DFT results

Compound & Symmetry & System & Theory & Result \\
\hline
delafossite AgRhO2 & R-3m, #166 & S atom occupying an O lattice site (SO), in the growth limit that most favours this defect & r2SCAN with HSE06 band edges & formation energy with Fermi level at valence band top (charge 0) 2.16 eV \\
Y2Rh3Sb & P6_3/mmc, #194 & - & DFT-r2SCAN & unscreened plasma energy of free electrons 2.64 eV; least unscreened plasma energy over polarisations 2.05 eV; lowest plasmon 15.15 eV; sunlight absorbed by an opaque piece 42 %; daylight through a 10 nm film 18 %; width of hyperbolic range 0.00 eV \\